DFT results

r²SCAN+rVV10 run on Sc3Y2Sb2 (C2/m) finished: elastic stiffness C46 = 4.9 GPa
PET-OMat-S (machine-learned potential) run on Ti4As5 (I4/m) finished: elastic tensor component C44 = 31.85 GPa, νH = 0.269, polycrystalline longitudinal sound velocity = 5.254 km/s, aggregate shear-wave velocity VS = 2.952 km/s, Debye temperature from elastic constants = 369.5 K
r²SCAN+rVV10 run on Ba3Sb2O (Pbam) finished: Pugh's ratio B/G = 1.65, longitudinal speed of sound = 3.40 km/s, S-wave velocity VS = 1.97 km/s, average speed of sound = 2.18 km/s, Debye temperature TD = 202 K, minimum lattice thermal conductivity = 0.39 W/m·K
DFT (r2SCAN) run on ReCa2Na3O6 (C2/m) finished: density of states effective mass for electrons = 15 m₀, conduction-band effective DOS at room temperature = 1.4e+21 cm⁻³, energy of the next same-spin conduction band above the lowest conduction band = 0.65 eV, effective mass of holes = 43 m₀, density of states effective mass of holes = 25 m₀, effective density of states in the valence band at room temperature = 3.1e+21 cm⁻³
DFT (r2SCAN) run on AgCa5O6 (C2/m) finished: maximum integrated spin magnetization within an atomic sphere = 0.37 Bohr magnetons
DFT (r2SCAN) run on AlN, Fe_i diffusion, 2+ charge state (remark: At the highest saddle the closed shell isn't the lowest electronic state; If the spin changes on the way, to 4 unpaired electrons, the barrier in r2SCAN could be as low as 1.30 eV; In HSE06 the form with 4 unpaired electrons is 0.10 eV lower, and its own barrier is 1.11 eV; If the spin changes on the way, to 2 unpaired electrons, the barrier in r2SCAN in the smaller cell could be as low as 1.97 eV) finished: (0 0 1) in-plane migration barrier = 3.32 eV, 3D migration energy Em (upper bound) = 4.19 eV
DFT (r2SCAN) run on AuNi2 (Fd-3m) finished: lightness in the CIE L*a*b* color space = 82, CIE 1976 a* coordinate = 1, b* coordinate in CIELAB colour space = 7, C*ab = 7
r²SCAN with spin–orbit coupling run on Cu2YLiP2 (P-3m1), positive charge carriers (holes) (remark: The undoped crystal's own electrons and holes change the coefficient by 10 μV/K or more up to 10²⁰ per cm³ at 300 K, up to 10²¹ at 600 K and up to 10²¹ at 900 K, and the second set's often at heavier doping and lower temperature too. Those values, of which some even have their sign reversed, hang on the overlap, and on giving electrons and holes the same relaxation time. r2SCAN can close a real gap. HSE06 gives these bands no gap) finished: absolute Seebeck coefficient S(T = 900 K) at doping level N = 1e+18 cm⁻³ = -13 μV K⁻¹, absolute Seebeck coefficient S(T = 900 K) at doping level N = 1e+19 cm⁻³ = -12 μV K⁻¹, absolute Seebeck coefficient S(T = 900 K) at doping level N = 1e+20 cm⁻³ = -8 μV K⁻¹, absolute Seebeck coefficient S(T = 900 K) at doping level N = 1e+21 cm⁻³ = 47 μV K⁻¹
vdW-DF-cx run on IrHf (Pm-3m), same cell size and shape as TiIr finished: calculated band-gap energy = 0.0 eV
r²SCAN+rVV10 run on Ti(0001)–ML SnS interface (remark: the sheet didn't stay whole) finished: work of separation without relaxation = 5.061 J/m2, contact work function = 4.633 eV, vacuum level change (sheet-covered minus bare surface) = -0.306 eV
r²SCAN+rVV10 run on C12H13N3S (P-1) finished: elastic stiffness C11 = 20.4 GPa, elastic stiffness C12 = 8.9 GPa, elastic stiffness C13 = 5.3 GPa, elastic stiffness C22 = 16.8 GPa, elastic stiffness C23 = 4.7 GPa, elastic stiffness C33 = 38.3 GPa
PET-OMat-S (machine-learned potential) run on Mg2Cr4CAs (P-3m1) finished: E_f = 0.2 eV per atom